Simulation summary

Formula  Space group  Theory  Remark  Total magnetic moment [μB/formula unit]
tetragonal AlTiRu  I4mm  r²SCAN  another spin order may be lower  0.97